DFT results

h-BN (space group P63/mmc), C on N's site next to Mg on B's site / PBE0 (remark: C_N–Mg_B(-2) has rearranged away from the named sites) / binding energy E_b for C_N[-1] + Mg_B[-1] ⇌ (C_N–Mg_B)[-2] (positive = bound): 0.43 eV
titanium hafnium tungsten tantalum oxide glass (Hf/(Ti+Hf+W+Ta) = 0.31, W/(Ti+Hf+W+Ta) = 0.15, Ta/(Ti+Hf+W+Ta) = 0.09) / r²SCAN+rVV10 (remark: a learned potential made the glass) / harmonic vibrational heat capacity per unit mass at 500 K: 0.449 J/g·K / harmonic vibrational heat capacity per unit mass at 600 K: 0.466 J/g·K